crystal  space group  case  functional  remark  result
NbWRuCu  Pmm2  -  BEEF-vdW  -  density of states within about 0.2 eV of the Fermi level 0.840 states/eV per atom; mean Fermi velocity 3.344 10⁵ m/s
trigonal BaPdSbO₆  No. 149  -  DFT-LDA  -  density of states within about 0.2 eV of the Fermi level 0.823 states/eV per atom
tetragonal WAl₂OF₅  No. 107  constrained to the WTl₂OF₅ lattice  DFT (PBEsol)  doubtful: the average over energy may be far from the value at the Fermi level itself, and can even change the other way  density of states within about 0.2 eV of the Fermi level 0.609 states/eV per atom
cubic WO₂  No. 225  -  DFT-LDA  -  density of states within about 0.2 eV of the Fermi level 1.425 states/eV per atom; mean Fermi velocity 2.088 10⁵ m/s
RuPtGa2  Fm-3m  -  HSE06 hybrid DFT  -  density of states within about 0.2 eV of the Fermi level 0.264 states/eV per atom
cubic NiW  No. 221  -  HSE06 hybrid DFT  -  density of states within about 0.2 eV of the Fermi level 0.512 states/eV per atom; mean Fermi velocity 5.365 10⁵ m/s
tetragonal TiNi₄Al₅  No. 123  +2% biaxial strain parallel to (001)  TPSS  -  density of states within about 0.2 eV of the Fermi level 0.497 states/eV per atom; energy relative to the unstrained cell 6.217 meV/atom; mean in-plane stress, positive in tension 4.020 GPa
monoclinic Hf₂WAl₂Ga  No. 12  -  r²SCAN+SOC  -  density of states within about 0.2 eV of the Fermi level 0.548 states/eV per atom
tetragonal TaNi₆Cd  No. 123  -  HISS+SOC  -  density of states within about 0.2 eV of the Fermi level 0.366 states/eV per atom
Zr2Si3C4Ge  I-4m2  -  HSE06 hybrid DFT  -  density of states within about 0.2 eV of the Fermi level 0.121 states/eV per atom
tetragonal RbBaAgVSe₄  No. 82  -  r²SCAN+rVV10  -  density of states within about 0.2 eV of the Fermi level 0.278 states/eV per atom; spin polarisation near the Fermi level 99.78 %; largest spin moment on one atom 1.141 μB
Nb5Sb  Cmmm  -  r2SCAN meta-GGA  -  density of states within about 0.2 eV of the Fermi level 0.760 states/eV per atom